Simulation summary

DFT-r2SCAN gives Nb5PS4 [P-6m2, no. 187] (spin-orbit: if heavy) an electrical resistivity of a square nanowire 8 nm wide at 300 K (r2SCAN, with any SOC correction) of 25.6 μΩ·cm.

DFT-r2SCAN gives CrB-type yttrium monosilicide [Cmcm, no. 63] an electrical resistivity of a square nanowire 8 nm wide at 300 K (r2SCAN, with any SOC correction) of 17.1 μΩ·cm, a τ_Drude (300 K, r2SCAN, SOC-corrected where applicable) of 14.5 fs, a ρph(77 K) from Ziman's formula (r2SCAN, with any SOC correction) of 2.65 μΩ·cm, a plasma frequency ωp (r²SCAN, with any spin-orbit correction) of 3.79 eV, a phonon-limited TCR at 300 K (r2SCAN, including any SOC correction) of 0.388 % per K and a ratio of the resistivity along the least conductive direction to that along the most conductive of 6.22.

DFT-r2SCAN predicts that Ca4SiAs [P4/mmm] has an electrical resistivity of a square nanowire 8 nm wide at 300 K (r2SCAN, with any SOC correction) of 82.5 μΩ·cm, a τ_Drude (300 K, r2SCAN, SOC-corrected where applicable) of 13.0 fs, a ρph(77 K) from Ziman's formula (r2SCAN, with any SOC correction) of 7.91 μΩ·cm, a plasma frequency ωp (r²SCAN, with any spin-orbit correction) of 2.63 eV, a phonon-limited TCR at 300 K (r2SCAN, including any SOC correction) of 0.365 % per K and a ratio of the resistivity along the least conductive direction to that along the most conductive of 1.10.

DFT-r2SCAN gives MoZr2N2 [I4/mmm, no. 139] (spin-orbit: if heavy) an electrical resistivity of a square nanowire 8 nm wide at 300 K (r2SCAN, with any SOC correction) of 22.6 μΩ·cm.